Calculated properties

CaNpBr6 (space group C2/m); r2SCAN+rVV10; E$_f$: -1.86 eV atom⁻¹